DFT results

Calculations on Zn(BF4)2 (C2/m) with r2SCAN and r2SCAN+rVV10 yield a highest polar LO phonon frequency of 1338 1/cm.

With r2SCAN meta-GGA, we obtain for MgTiSiO₅ (No. 9) a highest polar LO phonon frequency of 1048 1/cm.

Calculations on the strontium vanadium molybdenum oxide Sr₄VMoO₈ (No. 12) with r2SCAN+U and HSE06 yield a highest polar LO phonon frequency of 746 1/cm.

With r2SCAN+U and HSE06, we obtain for NaMoP₂O₇ (No. 14) a highest polar LO phonon frequency of 1272 1/cm.

Calculations on the magnesium zinc molybdenum nitride Mg₂ZnMoN₄ (No. 121) with r2SCAN meta-GGA yield a highest polar LO phonon frequency of 835 1/cm.

Calculations on MgCoCr4O8 (F-43m) with r2SCAN+U and HSE06 yield a highest polar LO phonon frequency of 728 1/cm.

Calculations on the yttrium nickel titanium oxide Y₂NiTiO₆ (No. 14) with r2SCAN+U and HSE06 yield a highest polar LO phonon frequency of 716 1/cm.

With r2SCAN meta-GGA, we obtain for the calcium aluminum arsenide Ca₃Al₂As₄ (No. 15) a highest polar LO phonon frequency of 367 1/cm.

With PBEsol+U, we obtain for the cobalt tin fluoride CoSnF₆ (No. 148) a highest polar LO phonon frequency of 612 1/cm.

With r2SCAN meta-GGA, we obtain for the lanthanum iridium oxide LaIrO₃ (No. 62) a highest polar LO phonon frequency of 622 1/cm.

With r2SCAN meta-GGA, we obtain for PbFCl-type calcium hydride chloride a highest polar LO phonon frequency of 1155 1/cm.

With r2SCAN meta-GGA, we obtain for the gold phosphide Au₃P₁₁ (No. 8) a highest polar LO phonon frequency of 478 1/cm.

Calculations on the magnesium beryllium oxide MgBeO₂ (No. 33) with r2SCAN meta-GGA yield a highest polar LO phonon frequency of 957 1/cm.

With r2SCAN meta-GGA, we obtain for the calcium copper nitride CaCuN (No. 131) a highest polar LO phonon frequency of 784 1/cm.

Calculations on Cs4Mg3H10 (Cmce) with r2SCAN meta-GGA yield a highest polar LO phonon frequency of 1265 1/cm.

With r2SCAN and r2SCAN+rVV10, we obtain for the lanthanum tin selenide La₂SnSe₄ (No. 12) a highest polar LO phonon frequency of 216 1/cm.

Calculations on the manganese vanadium selenide Mn₃VSe₄ (No. 215) with r2SCAN+U+rVV10 and HSE06 yield a highest polar LO phonon frequency of 285 1/cm.

With r2SCAN and r2SCAN+rVV10, we obtain for barium hexafluorophosphate (No. 115) a highest polar LO phonon frequency of 952 1/cm.

With r2SCAN meta-GGA, we obtain for cesium sodium hexacyanocobaltate(III) (No. 14) a highest polar LO phonon frequency of 2186 1/cm.

With r2SCAN+U and HSE06, we obtain for Mn₂ZrGe₄O₁₂ (No. 125) a highest polar LO phonon frequency of 865 1/cm.

Calculations on Sc₂GeS₄ (No. 62) with r2SCAN meta-GGA yield a highest polar LO phonon frequency of 387 1/cm.

Calculations on zinc-blende ZnTe with r2SCAN and r2SCAN+rVV10 yield a highest polar LO phonon frequency of 207 1/cm. In the lab, ZnTe (F-43m) shows a zone-centre LO phonon of 206 cm⁻¹ (zincblende, single crystal, 298 K, Raman scattering).

Calculations on the silver manganese indium selenide AgMn₂InSe₄ (No. 121) with r2SCAN+rVV10 and HSE06 yield a highest polar LO phonon frequency of 251 1/cm.

Calculations on pyrite-type CdSe₂ with r2SCAN and r2SCAN+rVV10 yield a highest polar LO phonon frequency of 169 1/cm.

Calculations on the strontium cerium nitride SrCeN₂ (No. 166) with r2SCAN meta-GGA yield a highest polar LO phonon frequency of 510 1/cm.

With r2SCAN meta-GGA, we obtain for Sc₃Al₃C₂O₅ (No. 194) a highest polar LO phonon frequency of 813 1/cm.

With r2SCAN meta-GGA, we obtain for the magnesium rhodium selenide MgRh₂Se₄ (No. 227) a highest polar LO phonon frequency of 286 1/cm.

Calculations on apatite calcium fluoride phosphate with r2SCAN meta-GGA yield a highest polar LO phonon frequency of 1128 1/cm.

With r2SCAN meta-GGA, we obtain for the copper gallium aluminum oxide Cu₂GaAlO₄ (No. 164) a highest polar LO phonon frequency of 849 1/cm.

With r2SCAN meta-GGA, we obtain for ZnGaAsS (R3m) a highest polar LO phonon frequency of 350 1/cm.

With r2SCAN meta-GGA, we obtain for CsKNa₂Li₁₂Si₄O₁₆ (No. 87) a highest polar LO phonon frequency of 1009 1/cm.

Calculations on Ba2HfZrN4 (P4mm) with r2SCAN meta-GGA yield a highest polar LO phonon frequency of 746 1/cm.